compound; symmetry; case; theory; result
VRhIr; Cmcm; -; r2SCAN meta-GGA; bulk modulus 295 GPa
In2CaSiO6; Cc; -3.6% biaxial strain parallel to (001), zero out-of-plane strain; r2SCAN meta-GGA; m_e* 0.37 m₀